Simulation summary

crystal; space group; functional; result
PbCrO4; P21/c; PET-MAD-S 1.6 (machine-learned potential); "volume of the unit cell (Z = 4) 351.4 Å³; volume per atom 14.64 Å³"
CsO2I; C2/c; MACE-MPA-0 (machine-learned potential); "volume of the unit cell 406.2 Å³; number of formula units Z 4; volume per atom 25.39 Å³"
ilmenite-type KSbO3; -; PBE; "volume of the unit cell (hexagonal axes) 483.5 Å³; number of formula units Z 6; volume per atom 16.12 Å³"
Cs2CdCrCl6; I4/mmm; r2SCAN+U+rVV10; volume of the unit cell (Z = 2) 546.8 Å³
TlLaOSe; R-3m; r2SCAN+rVV10; "volume of the unit cell (hexagonal axes) 596.4 Å³; number of formula units Z 6; volume per atom 24.85 Å³"
Sc2Pt4Si3; Cmce; r2SCAN; "volume of the unit cell 566.6 Å³; number of atoms in the cell 36"
Ta3Re2; I4/mmm; r2SCAN; volume of the unit cell (Z = 2) 165.0 Å³
MgBeSnPbAs4; C2; PET-MAD-S 1.6+D3(BJ) (machine-learned potential); volume of the unit cell (48 atoms) 1205 Å³
Hg4SSeTe2; P3m1; Stillinger-Weber (force field); volume of the unit cell (8 atoms) 239.3 Å³
B2O3; I-43d; r2SCAN; volume of the unit cell (160 atoms) 3037 Å³
orthorhombic SrPbO3; -; r2SCAN; volume of the unit cell (20 atoms) 295.2 Å³
NbAuAl; Cmcm; BEEF-vdW; "volume of the unit cell 205.4 Å³; number of formula units Z 4"
VW3; Immm; SevenNet-0 (machine-learned potential); "volume of the unit cell 124.7 Å³; number of atoms in the cell 8"
NaF; P63/mmc; r2SCAN; "volume of the unit cell 58.48 Å³; number of formula units Z 2; volume per atom 14.62 Å³"
CaSn4S5; Immm; r2SCAN; "volume of the unit cell (20 atoms) 489.0 Å³; volume per atom 24.45 Å³"
Ti3O4; I4/mmm; N12; "volume of the unit cell 135.2 Å³; number of atoms in the cell 14"